[RPBE] famatinite-type Cu3AsSe4, (102) surface plane: E_ads of OH (RPBE) = 0.63 eV, energy of fluorine adsorption with the revised Perdew–Burke–Ernzerhof (RPBE) functional = 0.40 eV, RPBE adsorption energy difference (OH minus F) = 0.23 eV